First-principles data

1. AgMn(SO4)2 (space group C2/m): r2SCAN+U paramagnetic Curie–Weiss temperature -5.2 K
2. CuRe2(NH3)4O8 (space group P-1): r2SCAN+U+rVV10 paramagnetic Curie–Weiss temperature -2.3 K
3. Fe5O4F8 (space group Cmmm): r2SCAN+U paramagnetic Curie–Weiss temperature -521 K
4. Ag2NiF6 (space group P42/mnm): r2SCAN paramagnetic Curie–Weiss temperature -220 K
5. Sc6RuAs2 (space group P-62m): r2SCAN paramagnetic Curie–Weiss temperature 76 K
6. Cr2VMoO6 (space group R3): r2SCAN paramagnetic Curie–Weiss temperature -419 K
7. C20H16Br2CuN8S2 (space group P-1): r2SCAN+rVV10 paramagnetic Curie–Weiss temperature -0.87 K
8. Li2CuO2 (lithium cuprate) (space group C2/m): r2SCAN+U paramagnetic Curie–Weiss temperature 11 K
9. NiGaCrO4 (space group Imma): r2SCAN+U paramagnetic Curie–Weiss temperature -72 K
10. Sr3ZnCoO6 (space group C2/c): r2SCAN+U paramagnetic Curie–Weiss temperature -1.4 K
11. Ba3SrRu2O9 (space group C2/c): r2SCAN paramagnetic Curie–Weiss temperature -293 K
12. K2CoO2 (space group P21/c): r2SCAN paramagnetic Curie–Weiss temperature -387 K